| compound | space group | case | theory | remark | result | measured |
|---|---|---|---|---|---|---|
| orthorhombic GaTi6V | Amm2, no. 38 | - | r²SCAN | - | elastic constant (C44) 56.1 GPa; elastic constant (C55) 14.3 GPa; elastic constant (C66) 67.0 GPa | - |
| hexagonal Ca3Si4(0001) surface | P6_3/m, no. 176 | - | r²SCAN | - | surface energy 0.87 J/m² | - |
| orthorhombic O7SrV3 | Pnma, no. 62 | - | r²SCAN+U shifted to the HSE06 gap | - | refractive index at long wavelengths 1.92; electronic permittivity 3.69; refractive index at 589 nm 1.96; birefringence at long wavelengths 0.230; birefringence at 589 nm 0.241; Abbe number 32 | - |
| triclinic C15H16N4O2 | P-1, no. 2 | - | r²SCAN+rVV10 | - | volume 8.7 Å³ per atom | - |
| Mg2GeZnO4 | Pmm2 | - | SG4 | - | hole mass (harmonic mean over directions) 0.783 m_e | - |
| crystalline OsRu–amorphous Al2O3 interface, with 4.5 O/nm² at the interface | - | - | r²SCAN with HSE06 band edges | a learned potential made the glass; doubtful | hole barrier 3.324 eV | - |
| monoclinic CrMoO6Sr2 | C2/m, no. 12 | - | r²SCAN+U | - | mean Bader basin volume (Sr) 15.5 Å³; mean Bader basin volume (Cr) 7.3 Å³; mean Bader basin volume (Mo) 9.0 Å³; mean Bader basin volume (O) 12.2 Å³ | - |
| LaCu2(10-11) (P6/mmm) on top of SrTiO3(100) (Pm-3m) | - | - | r²SCAN+rVV10 with HSE06 band edges | this method failed a lab check: a barrier's change between two metals on one substrate | electron barrier 0.126 eV; hole barrier 3.21 eV | - |
| cubic AlFe5S8 | F-43m, no. 216 | - | GGA-PBEsol | - | shear modulus 51 GPa; Young's modulus 136 GPa | - |
| trigonal K2O3S | P-3m1, no. 164 | - | r²SCAN | - | electron Frohlich coupling 7.97; hole Frohlich coupling 17.3; mean longitudinal polar phonon 34 meV | - |
| trigonal CMoV | P3m1, no. 156 | - | HSE | - | theoretical band gap 0.00 eV | CMoV (hexagonal): band gap 0 eV (a metal, no gap) |
| MgIrRhAl | F-43m | neutral Ir-on-Rh antisite, 32-atom cell | r²SCAN+D3(BJ)-ATM | - | density of states within about 0.4 eV of the Fermi level 0.287 states/eV per atom | - |
| hexagonal AlHf2Mn3 | P6_3/mmc, no. 194 | - | r²SCAN | - | shear modulus 88.9 GPa; Young's modulus 204 GPa; Poisson ratio 0.15; density 9.34 g/cm³; hydrostatic bulk modulus 97.1 GPa; universal anisotropy index 0.06 | - |
| tetragonal Ge2SSn2Te3 | P4/mmm, no. 123 | - | r²SCAN | - | volume 27.8 Å³ per atom | - |
| BiGa2OF7 | Imm2 | - | r²SCAN | - | powder d 0.88 pm/V; largest d with pump and harmonic polarised alike 1.05 pm/V; Miller ratio 0.216 pm/V | - |
| PdTiSe2 | C2/m | - | r²SCAN+rVV10 | - | field gradient Vzz (Ti) 2.53 ×10²¹ V/m²; field gradient's asymmetry (Ti) 0.18; quadrupole coupling size (Ti) 15.1 MHz; highest NQR line (Ti) 3.23 MHz | - |